Computed values

Task: estimate the PET-OMAD-S (machine-learned potential) result for Zr2WN (P63/mmc, hexagonal).
Answer: cell volume (8 atoms) 124.3 Å³

Q: What does r2SCAN give for Si (Ia-3, cubic)?
A: The cell volume (16 atoms) is 293.4 Å³.

Q: What does PBEsol give for NaMgCl3 (R-3, rhombohedral)?
A: The cell volume (hexagonal axes) is 679.5 Å³, the number of atoms in the cell is 30 and the volume per atom is 22.65 Å³.

Q: What does PET-OMAD-S (machine-learned potential) give for ScPO4 (Cmmm)?
A: The cell volume (12 atoms) is 114.5 Å³.

Task: estimate the PET-OMAD-S (machine-learned potential) result for Pb6SSe5 (Cm, monoclinic).
Answer: cell volume 823.3 Å³ and number of atoms in the cell 24

Q: What does r²SCAN+rVV10 give for GaOBr (Pmmn, orthorhombic)?
A: The cell volume (Z = 2) is 105.1 Å³.

Task: estimate the r²SCAN+rVV10 result for PbZn2Re2TeO14 (P-31c, trigonal).
Answer: cell volume (40 atoms) 554.8 Å³

Task: estimate the r2SCAN result for B2 TiRu.
Answer: cell volume 29.00 Å³, number of formula units Z 1 and volume per atom 14.50 Å³

Q: What does r2SCAN give for PdBe4Zn (P63mc, hexagonal)?
A: The cell volume (12 atoms) is 116.3 Å³.

Q: What does PBE+D3(BJ) give for GaBiI (P-3m1, trigonal)?
A: The cell volume is 183.3 Å³ and the number of formula units Z is 2.

Task: estimate the PBEsol result for HgPb3S3Se (Pmmm, orthorhombic).
Answer: cell volume (Z = 1) 200.0 Å³

Task: estimate the rev-vdW-DF2 result for GeBiSbSe4 (R3m, rhombohedral).
Answer: cell volume (hexagonal axes, 21 atoms) 559.5 Å³

Task: estimate the PET-MAD-S 1.6 (machine-learned potential) result for MgCd3S4 (P-4m2, tetragonal).
Answer: cell volume 197.2 Å³ and number of formula units Z 1

Task: estimate the r²SCAN+rVV10 result for Pb3Cu2Si2S8 (C2, monoclinic).
Answer: cell volume (Z = 2) 679.2 Å³

Task: estimate the PBEsol result for Cd3PBrI2 (Pm, monoclinic).
Answer: cell volume (Z = 1) 239.8 Å³ and volume per atom 34.25 Å³

Task: estimate the MS-B86bl result for CaNiSn3 (I4mm, tetragonal).
Answer: cell volume 238.6 Å³ and number of formula units Z 2

Task: estimate the PBE+D3 result for SrTl (Pm-3m).
Answer: cell volume 68.12 Å³ and number of atoms in the cell 2

Q: What does PBEsol give for NiAl2 (I4/mcm, tetragonal)?
A: The cell volume (12 atoms) is 163.3 Å³ and the volume per atom is 13.61 Å³.

Q: What does MACE-MPA-0 (machine-learned potential) give for Nb10V (C2/m) (remark: doubtful: it relaxed to a cell whose proportions differ from the given one's by over 8%)?
A: The cell volume is 393.1 Å³ and the number of formula units Z is 2.

Q: What does r²SCAN+U give for Li4Co3Sn3Sb2O16 (Cm)?
A: The cell volume is 625.0 Å³ and the number of formula units Z is 2.

Q: What does r2SCAN give for W3C2O2 (R-3m, rhombohedral)?
A: The cell volume (hexagonal axes, 42 atoms) is 466.6 Å³.

Q: What does MACE-MPA-0 (machine-learned potential) give for BiGaTe3 (C2/m, monoclinic)?
A: The cell volume (Z = 4) is 637.8 Å³.

Task: estimate the PBEsol result for LaRhZn (P-62m, hexagonal).
Answer: cell volume (9 atoms) 179.6 Å³ and volume per atom 19.96 Å³

Q: What does r2SCAN give for LiSi2O2(AsO4) (C2/c, monoclinic)?
A: The cell volume is 435.2 Å³ and the number of atoms in the cell is 40.

Q: What does PET-OMAD-S (machine-learned potential) give for Pb3ZnSnTe5 (R3m, rhombohedral)?
A: The cell volume (hexagonal axes, 30 atoms) is 917.0 Å³.

Q: What does r2SCAN give for Gd2SnH2 (I4/mmm, tetragonal)?
A: The cell volume (Z = 2) is 176.8 Å³ and the volume per atom is 17.68 Å³.

Task: estimate the r2SCAN result for NiRhB (F-43m, cubic).
Answer: cell volume (12 atoms) 127.4 Å³

Q: What does r2SCAN give for ZnInAsS (R3m)?
A: The cell volume (hexagonal axes) is 291.5 Å³ and the number of formula units Z is 3.

Q: What does r²SCAN+rVV10 give for KErMgCl6 (P-31c, trigonal)?
A: The cell volume is 506.0 Å³ and the number of atoms in the cell is 18.

Task: estimate the PBEsol result for TiCoSi (Pnma, orthorhombic).
Answer: cell volume 151.6 Å³ and number of atoms in the cell 12

Q: What does r2SCAN give for BaAuGa2Sn (I4mm, tetragonal)?
A: The cell volume is 247.2 Å³, the number of atoms in the cell is 10 and the volume per atom is 24.72 Å³.

Task: estimate the r²SCAN+U result for Mn7BO12 (I41/acd).
Answer: cell volume (Z = 8) 1586 Å³